[AFQMC on cohesion (against r2SCAN)] rock-salt aluminum nitride: ΔE_coh (AFQMC − DFT) = 0.01 eV atom⁻¹